NbMo4 [Fmmm] by DFT-PBE => cell volume (20 atoms) 324.0 Å³
magnesium fluoroborate [P-3m1, no. 164] by DFT (r2SCAN) => cell volume (Z = 1) 127.7 Å³
Ac4Pt3Te [Amm2, no. 38] by DFT (r2SCAN) => unit-cell volume (16 atoms) 486.1 Å³
Ag2ZnSiS2TeSe [P1] by MACE-MPA-0 (machine-learned potential) => unit cell volume (Z = 1) 195.5 Å³
Mo2SbS2 [P21/m, no. 11] by r²SCAN+rVV10 => volume of the conventional unit cell 188.8 Å³, number of atoms in the cell 10
octalithium plumbate [R-3, no. 148] by PET-OMat-S (machine-learned potential) => volume of the unit cell (hexagonal axes) 428.6 Å³, number of formula units Z 3
alpha-calcium tetraborate by DFT-PBEsol => cell volume V 950.4 Å³, number of formula units Z 8, volume per atom 9.900 Å³
H-type lanthanum pyrosilicate [P-1, no. 2] by DFT (r2SCAN) => volume of the unit cell 582.1 Å³, number of atoms in the cell 44
FrInO2 [I-42d, no. 122] by hybrid DFT (HSE06) => volume of the unit cell 351.9 Å³, number of atoms in the cell 16
MnCrO2 [I41/amd] by DFT-PBE => cell volume (Z = 4) 190.5 Å³
La2GaTe [Cmcm, no. 63] by r²SCAN+rVV10 => unit cell volume 497.1 Å³, number of formula units Z 4
WTa3Se4Te4 [P3m1, no. 156] by rVV10 => unit-cell volume 300.4 Å³, number of formula units Z 1, volume per atom 25.03 Å³
YPdCu4 [R3m, no. 160] by MACE-MPA-0 (machine-learned potential) => cell volume V (hexagonal axes, 18 atoms) 280.6 Å³
Hf4C2AsSe [P-6m2, no. 187] by DFT (r2SCAN) => cell volume V (8 atoms) 126.6 Å³
lonsdaleite (C) [P63/mmc] by DFT (r2SCAN) => unit cell volume 22.68 Å³, number of atoms in the cell 4
fluorite-type chromium(IV) oxide [Fm-3m, no. 225] by MACE-MPA-0 (machine-learned potential) => unit-cell volume 115.5 Å³, number of atoms in the cell 12
LiMn2(PO4)2 [C2, no. 5] by r²SCAN+U => unit-cell volume (Z = 2) 335.9 Å³, volume per atom 12.92 Å³
SrLaAlTiO6 [F-43m, no. 216] by B3LYP => unit cell volume (40 atoms) 462.4 Å³
TiNb3H8 [Pm-3m] by MS2 => unit cell volume 91.13 Å³, number of formula units Z 1
palladium difluoride [I41/amd, no. 141] by hybrid DFT (HSE06) => volume of the unit cell 185.8 Å³, number of atoms in the cell 12
Li2CdSiS4 [Pna21, no. 33] by HSEsol => volume of the unit cell 650.6 Å³, number of formula units Z 4
Co5F14 [P-1, no. 2] by r²SCAN+U => volume of the unit cell 227.4 Å³, number of atoms in the cell 19
La3Ir2Pd2Ge4 [Immm, no. 71] by DFT (r2SCAN) => cell volume (Z = 2) 458.9 Å³, volume per atom 20.86 Å³
TcGaSi [P4/nmm, no. 129] by DFT (r2SCAN) => unit cell volume (Z = 2) 80.88 Å³